First-principles data

Calculations on CsNaFeO₃ (Cmcm) with r2SCAN+U yield a quadrupole coupling size (Na) of 1.78 MHz, a highest NQR line (Na) of 0.987 MHz, a field gradient Vzz (Fe) of -10.9 ×10²¹ V/m² and a field gradient's asymmetry (Fe) of 0.34.

Calculations on ZnMo2O5 (P3m1) with r2SCAN yield an energy above competing phases of 21 meV/atom and a cohesive energy of 5.36 eV/atom.

Calculations on Hg2CdTe2Se (Imm2) with r2SCANh yield a formation energy of -0.40 eV per atom.

Calculations on MoCr₂MnAl₂ (P4mm) with r2SCAN yield a states at the Fermi level per eV per atom of its element (Mo 4d) of 0.94, a states at the Fermi level per eV per atom of its element (Cr 3d) of 0.38, a states at the Fermi level per eV per atom of its element (Mn 3d) of 0.57 and a states at the Fermi level per eV per atom of its element (Al 3p) of 0.12.

Calculations on Ca₂AlMoO₆ (P2₁/c) with r2SCAN+U yield an elastic constant (C11) of 307 GPa, an elastic constant (C12) of 135 GPa, an elastic constant (C13) of 120 GPa, an elastic constant (C22) of 302 GPa, an elastic constant (C23) of 126 GPa and an elastic constant (C33) of 324 GPa.

Calculations on La₂O₂ICl (P4mm) with r2SCAN yield an electron mass (in the ab plane) of 0.77 m_e and an electron mass (along c) of 3.0 m_e.

Calculations on Rb₄PbU₃O₁₂ (Im3̄m) with r2SCAN yield a field gradient Vzz (Rb) of 2.66 ×10²¹ V/m², a field gradient's asymmetry (Rb) of 0.00, a quadrupole coupling size (Rb) of 8.59 MHz, a highest NQR line (Rb) of 4.29 MHz, a field gradient Vzz (Pb) of 0.00 ×10²¹ V/m² and a field gradient Vzz (U) of 35.1 ×10²¹ V/m².

Calculations on Li₂HgGa₂Cl₆ (P1̄) with r2SCAN+rVV10 yield a nearest neighbours (Ga–Cl) of 2.22 Å, a nearest neighbours (Li–Cl) of 2.37 Å and a nearest neighbours (Li–Hg) of 3.12 Å.

Calculations on MoCr₇ (I4/mmm) (biaxially strained by +2% in the (001) plane) with MACE-MPA-0 (machine-learned potential) (remark: without LO-TO splitting) yield a highest zone-center phonon frequency of 303 cm⁻¹.

Calculations on AgTeF₆ (Fm3̄m) (biaxially strained by +2.4% in the (111) plane) with HSE06 yield a density of states within about 0.2 eV of the Fermi level of 0.215 states/eV per atom, an energy relative to the unstrained cell of 1.170 meV/atom and a mean in-plane stress, positive in tension of 0.358 GPa.

With PET-OMat-S (machine-learned potential), we obtain for TaNbCoSi2 (Imm2) an elastic Debye temperature of 510.1 K.

With PBEsol, we obtain for a neutral oxygen-site vacancy (next to 3 Ga and 1 Zn) in ZnGa₅O₈ (I4̄m2) (28-atom host supercell, chemical potentials taken from the elemental phases) a formation energy of 4.97 eV.

With r2SCAN, we obtain for MnGa₂AlS₆ (C2/c) a mean electron effective mass of 1.20 electron masses.

With r2SCAN+rVV10, we obtain for Ca substituting for Mg (next to 10 Mg and 2 Ni) in Mg5Ni (P-62m) (1 in 30) a density of states within about 0.4 eV of the Fermi level of 0.426 states/eV per atom.

With PBEsol, we obtain for Rh₃Sn (Pm3̄m) a lowest optical phonon at the zone centre (negative if imaginary) of 124.6 cm⁻¹, an electron-phonon coupling constant λ of 0.555 and an electrons' mean free path at 300 K of 3.808 nm.

Calculations on Ti₃Rh (Pm3̄n) with r2SCAN yield an interband ε2 (0.5 eV) of 121, an interband ε2 (0.75 eV) of 65, an interband ε2 (1 eV) of 42, an interband ε2 (1.25 eV) of 42, an interband ε2 (1.5 eV) of 44 and an interband ε2 (2 eV) of 26.

Calculations on Mg2VNi3Bi3 (Cc) with r2SCAN yield a distance to the next valence band of its spin of 0.11 eV.

With r2SCAN with HSE06 band edges, we obtain for Ce on La's site in fergusonite LaNbO4 (C2/c) a unpaired electrons (charge +1) of 0.00 and a unpaired electrons (charge 0) of 1.

With r2SCAN + SOC, we obtain for Ni₅Rh₆Pt (Cmmm) a spin magnetisation of 0.76 T.

Calculations on Hf₅Fe₃ (P4/mmm) with r2SCAN yield a mean Bader charge (Hf) of 0.82 e and a mean Bader charge (Fe) of -1.37 e.

Calculations on chalcopyrite LiAlTe₂ with r2SCAN yield a lattice thermal conductivity along a at 300 K by the Boltzmann equation in r2SCAN of 6.45 W/(m K), a lattice thermal conductivity along b at 300 K by the Boltzmann equation in r2SCAN of 6.45 W/(m K), a lattice thermal conductivity along c at 300 K by the Boltzmann equation in r2SCAN of 8.63 W/(m K), a free path beyond which half of the heat is carried at 300 K by the Boltzmann equation in r2SCAN of 117.9 nm, a mean lattice thermal conductivity with one isotope of each element at 300 K by the Boltzmann equation in r2SCAN of 7.49 W/(m K) and a share of the heat-carrying phonons' scattering that is by four-phonon collisions at 300 K by the Boltzmann equation in r2SCAN of 14.1 %.

Calculations on NaCd₂ZnF₈ (Cmmm) with HSE06 yield a sizes of the largest moments within atomic spheres (Zn) of 0.26 μB and a sizes of the largest moments within atomic spheres (F) of 0.16 μB.

With r2SCAN+rVV10, we obtain for Sc₂MnIr₂Sn (P3̄m1) a calculated band gap of 0.00 eV.

Calculations on KBaHgBi (F4̄3m) with r2SCAN+rVV10 yield an energy above hull of 0.0 meV/atom, a cohesive energy of 2.37 eV/atom, a density of 6.74 g/cm³ and a formation energy with spin-orbit coupling of -0.759 eV/atom.